Simulation summary

Formula & Space group & System & Functional & Result \\
\hline
InAlN$_2$ & Pmc2$_1$, orthorhombic & on the lattice of GaAlN2 & DFT-PBEsol & mean distance to the nearest neighbour 1.861 Å; mean distance from the In site to its 4 nearest neighbours 2.046 Å \\
BGaAl2N4 & I-4 & - & DFT (LDA) & hole mass (harmonic mean over directions) 0.625 m_e \\
NiMnS$_2$ & Pmc2$_1$, orthorhombic & - & DFT-HSE06 & calculated band gap 0.11 eV \\
Ni5Cr2O8 & Immm & - & r2SCAN+U & density 6.06 g/cm³; energy above competing phases 56 meV/atom \\